{"compound": "monoclinic intermetallic Ba3RuPd4Au4", "space_group": "P2, #3", "method": "HSE06 hybrid DFT", "cell volume V [Å³]": 515.0, "number of atoms in the cell": 24}